First-principles data

Formula, Space group, Functional, Minimum optical phonon frequency at q = 0 [cm⁻¹]
monoclinic strontium iron aluminum oxide Sr2FeAl3O8, "P21, no. 4", r2SCAN+U, 69
α-NiMoO4, -, r2SCAN+U, 95